First-principles data

Task: estimate the DFT (r2SCAN) result for ZrTaGa (Ima2).
Answer: volume of the unit cell 220.6 Å³, number of atoms in the cell 12 and volume per atom 18.38 Å³

Task: estimate the SevenNet-l3i5 (machine-learned potential) result for Li6PO5I (F-43m).
Answer: volume of the unit cell (52 atoms) 621.5 Å³